{"formula": "PtNi2GeSi2", "sg": "Pmm2", "xc": "DFT (PBEsol)", "unit cell volume [Å³]": 155.1, "number of formula units Z": 2}
{"formula": "WNb2Co", "sg": "R-3m", "xc": "DFT (r2SCAN)", "unit-cell volume (hexagonal axes, 12 atoms) [Å³]": 192.7}
{"formula": "TiRhCu2", "sg": "I4/mmm", "xc": "SCAN+rVV10", "volume of the unit cell [Å³]": 102.0, "number of atoms in the cell": 8, "volume per atom [Å³]": 12.75}
{"formula": "YAl5N6", "sg": "P-3m1", "xc": "DFT (PBEsol)", "conventional cell volume (12 atoms) [Å³]": 111.0}
{"formula": "CsK3Te2Cl8I4", "sg": "P-4m2", "xc": "WC", "cell volume V [Å³]": 621.2, "number of atoms in the cell": 18, "volume per atom [Å³]": 34.51}
{"formula": "Cs2MgZn3F12", "sg": "R-3m", "xc": "DFT (r2SCAN)", "volume of the conventional unit cell (hexagonal axes) [Å³]": 818.1, "number of atoms in the cell": 54, "volume per atom [Å³]": 15.15}
{"formula": "KAgO2", "sg": "C2/c", "xc": "PET-OMat-S (machine-learned potential)", "unit cell volume [Å³]": 333.4, "number of formula units Z": 4}
{"formula": "Ta2RuAl3", "sg": "P63/mmc", "xc": "MACE-MPA-0 (machine-learned potential)", "unit cell volume (Z = 2) [Å³]": 186.5}